Simulation summary

- Br3CsRb2 (Immm): r2SCAN+rVV10 energy offset between the first and second valence bands 0.00 eV
- Rh3Y4Zn (P4/mmm): r2SCAN meta-GGA formation energy -0.73 eV/atom
- KLiV2O6 (C2/c): r2SCAN meta-GGA electron effective mass 7.00 m_0
- S0.65Ga0.3As0.05 glass: r2SCAN+rVV10 (remark: a learned potential made the glass; this method failed its lab check; its conductivities tend to be low) κ_AF(100 K) 0.201 W/m·K, κ_AF(150 K) 0.226 W/m·K, κ_AF(200 K) 0.239 W/m·K, κ_AF(250 K) 0.246 W/m·K, κ_AF(400 K) 0.254 W/m·K, κ_AF(500 K) 0.257 W/m·K
- zircon lutetium orthovanadate, (001) in-plane biaxial strain of +0.8%: r2SCAN meta-GGA lowest zone-center optical phonon frequency (negative if imaginary) 106.1 1/cm
- ZrRh3 (100) (Pm-3m)/Sr2Si (001) (Pnma) junction: r2SCAN+rVV10 (remark: this method failed a lab check: work of separation) ideal work of separation (W_sep) 2.80 J/m²
- F7Na2Re (C2/c): r2SCAN shifted to the HSE06 gap refractive index at 589 nm at 13° to the c axis 1.53, RI at 589 nm (along b) 1.55, refractive index for 589 nm light polarised at an angle of 51° to the a-axis 1.55
- CrPd6Sb (P4/mmm): r2SCAN meta-GGA Cr 3d orbital occupancy per atom 4.8, centre of gravity of the occupied Cr 3d states with respect to the Fermi energy -1.68 eV, Pd 4d orbital occupancy per atom 9.4, centre of gravity of the occupied Pd 4d states with respect to the Fermi energy -2.81 eV, Sb 5s orbital occupancy per atom 1.6, centre of gravity of the occupied Sb 5s states with respect to the Fermi energy -9.99 eV
- CrF6Xe (P21/c): r2SCAN+U+rVV10 theoretical density 3.79 g cm⁻³, energy relative to competing phases 4 meV per atom
- C11H9F2NO2 (P-1): HSE06 hybrid DFT computed bandgap 3.47 eV
- GaMo4Se4Te4 (F-43m), neutral missing Se atom (VSe), under selenium-rich conditions: r2SCAN meta-GGA formation enthalpy 3.94 eV
- CaP2Sr (P-62m), at 300 kelvin: r2SCAN+rVV10 ω at 50% κ_ph accumulation 62 1/cm, ω at 90% κ_ph accumulation 165 1/cm
- CoCrFe2 (I-4m2): PBEsol+DMFT long-time d-shell moment in the paramagnet (maximum over sites) 0.709 μB, max. instantaneous d moment 2.031 μB, mass enhancement m*/m 1.759
- B6HfNb2 (P6/mmm): r2SCAN meta-GGA bulk modulus 282 GPa
- Ca2Pt3RhSi4 (P-4m2): r2SCAN meta-GGA imaginary part of the interband dielectric function at 0.5 eV 51, imaginary part of the interband dielectric function at 0.75 eV 53, imaginary part of the interband dielectric function at 1 eV 44, imaginary part of the interband dielectric function at 1.25 eV 36, imaginary part of the interband dielectric function at 1.5 eV 26, imaginary part of the interband dielectric function at 2 eV 16
- AgBiF2S (Cmcm): r2SCAN meta-GGA band gap pressure coefficient 16.3 meV/GPa, computed hydrostatic deformation potential of the gap (dE_g/dlnV) -0.62 eV, computed logarithmic volume derivative of the minimum direct bandgap -0.89 eV, B 38.1 GPa